Simulation summary

formula	space group	method	result
C4H12Cl2CoN20	P4nc	DFT (PBEsol)	unit cell volume 760.5 Å³; number of formula units Z 2
cubic perovskite KMnF3	Pm-3m	HSE06+D3	unit cell volume (5 atoms) 72.75 Å³
CoPt<sub>4</sub>Ni<sub>8</sub>	C2/m, no. 12	EAM (force field)	unit cell volume (26 atoms) 305.7 Å³
bismuth bromide	Pnnm, no. 58	r2SCAN+D4	unit cell volume 553.9 Å³; number of formula units Z 4
CaRhAl	Pbcm	r2SCAN meta-GGA	unit cell volume 242.4 Å³; number of formula units Z 4
V<sub>2</sub>Pd<sub>2</sub>C	R-3m, no. 166	DFT (PBEsol)	unit cell volume (hexagonal axes, 15 atoms) 181.5 Å³
La<sub>3</sub>Mg<sub>3</sub>Ni<sub>2</sub>Au	P-62m, no. 189	r2SCAN meta-GGA	unit cell volume (Z = 1) 208.6 Å³
cadmium metasilicate	Cm, no. 8	DFT (PBE)	unit cell volume 251.2 Å³; number of formula units Z 4
CaAgSeCl	R-3m, no. 166	DFT-LDA	unit cell volume (hexagonal axes, 24 atoms) 541.2 Å³; volume per atom 22.55 Å³
beryllium oxide	Pnma, no. 62	r2SCAN meta-GGA	unit cell volume (Z = 4) 61.36 Å³; volume per atom 7.670 Å³
rock-salt vanadium monoxide	-	RPBE	unit cell volume (8 atoms) 75.61 Å³
Pb<sub>6</sub>CdSnSe<sub>8</sub>	P2/m, no. 10	HSE06 hybrid DFT	unit cell volume (Z = 1) 452.5 Å³
LaCo<sub>6</sub>As<sub>2</sub>	P4/mmm, no. 123	BLYP	unit cell volume 141.4 Å³; number of formula units Z 1
Ba<sub>2</sub>Au<sub>3</sub>Pb<sub>5</sub>	Ibam, no. 72	r2SCAN meta-GGA	unit cell volume 1208 Å³; number of atoms in the cell 40
NaVCl<sub>4</sub>	C2/c, no. 15	r2SCAN+U+rVV10	unit cell volume (Z = 4) 570.5 Å³; volume per atom 23.77 Å³
TiTa<sub>2</sub>Ru	I4/mmm, no. 139	PET-MAD-S 1.6 (machine-learned potential)	unit cell volume 263.3 Å³; number of atoms in the cell 16; volume per atom 16.46 Å³
W2Ag2CuAl3	P4mm	r2SCAN meta-GGA	unit cell volume (Z = 1) 121.2 Å³
Ni5PdZn6	Cmmm	r2SCAN meta-GGA	unit cell volume (Z = 2) 287.8 Å³
NbRu4Al3	Cmmm	DFT (PBEsol)	unit cell volume (16 atoms) 220.3 Å³; volume per atom 13.77 Å³
NbRuCoPt	Pmmm, no. 47	BEEF-vdW	unit cell volume 57.33 Å³; number of atoms in the cell 4; volume per atom 14.33 Å³
LiBO2	P21/c	r2SCAN meta-GGA	unit cell volume (Z = 4) 148.2 Å³
BaLa<sub>2</sub>Mn	R3m, no. 160	MACE-MPA-0 (machine-learned potential)	unit cell volume (hexagonal axes, Z = 3) 464.3 Å³; volume per atom 38.69 Å³
PtSi<sub>2</sub>	Cmce, no. 64	DFT (PBEsol)	unit cell volume (24 atoms) 368.6 Å³; volume per atom 15.36 Å³
TiOsP	P-62m	r2SCAN+rVV10	unit cell volume 123.7 Å³; number of formula units Z 3; volume per atom 13.74 Å³